Simulation summary

compound & space group & theory & result \\
\hline
LaRh2Al5 & Immm & r2SCAN & unit-cell volume 292.3 Å³; number of formula units Z 2; volume per atom 18.27 Å³ \\
Sc$_2$SrO$_4$ & P2$_1$/m, monoclinic & r2SCAN & unit-cell volume (Z = 2) 193.5 Å³ \\